First-principles data

GGA-PBEsol gives Sc2HfZrTi4Sb4 [Amm2] a unit cell volume of 479.4 Å³ and a number of formula units Z of 2. GGA-PBE predicts that LaBiAl2O6 [P42/mcm] has a unit cell volume of 221.6 Å³, a number of formula units Z of 2 and a volume per atom of 11.08 Å³. SevenNet-0 (machine-learned potential) gives K2NaH2F [Cm] a unit cell volume (24 atoms) of 459.9 Å³. r2SCAN meta-GGA gives KPt7(CN)15 [C2] a unit cell volume of 1394 Å³ and a number of atoms in the cell of 76. r2SCAN meta-GGA gives URhAl [P-62m] (remark: doubtful) a unit cell volume of 168.8 Å³, a number of formula units Z of 3 and a volume per atom of 18.76 Å³. r2SCAN meta-GGA predicts that Ti4NbO5 [C2/m] has a unit cell volume of 218.6 Å³ and a number of formula units Z of 2. PBE+U gives Fe3NiCr2O8 [C2/m] a unit cell volume (56 atoms) of 613.2 Å³ and a volume per atom of 10.95 Å³. vdW-DF2 predicts that CdTl4Sb4Te [R3m] has a unit cell volume (hexagonal axes, Z = 3) of 1292 Å³. r2SCAN meta-GGA gives Hf5Sc2N3 [R-3m] a unit cell volume (hexagonal axes, 30 atoms) of 488.9 Å³ and a volume per atom of 16.30 Å³. r2SCAN meta-GGA gives Ca2Pd4InSn [P-3m1] a unit cell volume of 165.0 Å³, a number of formula units Z of 1 and a volume per atom of 20.62 Å³. r2SCAN+D3(BJ) gives ordered ScOBr0.5I0.5 [P4mm] a unit cell volume of 116.6 Å³, a number of atoms in the cell of 6 and a volume per atom of 19.44 Å³. rev-vdW-DF2 gives Rb2GeS3 [C2/m] a unit cell volume of 725.8 Å³, a number of atoms in the cell of 24 and a volume per atom of 30.24 Å³. DFT-LDA predicts that MgLaNO [Pmc21] has a unit cell volume (8 atoms) of 124.8 Å³. DFT-LDA predicts that NaRbK2OI2 [I4mm] has a unit cell volume (14 atoms) of 433.8 Å³. r2SCAN+rVV10 gives manganese mononitride [P63/mmc] a unit cell volume (Z = 2) of 36.68 Å³. PET-OMat-S (machine-learned potential) gives Sr2AuCuP2 [P-6m2] a unit cell volume of 134.6 Å³ and a number of atoms in the cell of 6. r2SCAN meta-GGA gives Rb2TlInTe2 [Pm] a unit cell volume (Z = 2) of 507.8 Å³ and a volume per atom of 42.32 Å³. GGA-PBEsol predicts that Sc8O8STe3 [P4/mmm] has a unit cell volume (20 atoms) of 306.9 Å³. rev-vdW-DF2 gives GeSi2C2 [R3m] a unit cell volume (hexagonal axes, 30 atoms) of 397.9 Å³. PBE+U predicts that Li3Mn2GaO6 [C2/m] has a unit cell volume (24 atoms) of 229.0 Å³. r2SCAN meta-GGA predicts that spinel MnCr2S4 [Fd-3m] (remark: not the ground state) has a unit cell volume (Z = 8) of 1038 Å³. LAK gives AgTlInAlF6 [F-43m] a unit cell volume (40 atoms) of 626.3 Å³ and a volume per atom of 15.66 Å³. HSE06 hybrid DFT gives ordered Mg1.5Zn0.5AgF5 [Cm] a unit cell volume of 411.6 Å³, a number of atoms in the cell of 32 and a volume per atom of 12.86 Å³. PET-MAD-S 1.6 (machine-learned potential) predicts that ZrPd2Zn3 [P4mm] has a unit cell volume of 92.88 Å³, a number of atoms in the cell of 6 and a volume per atom of 15.48 Å³.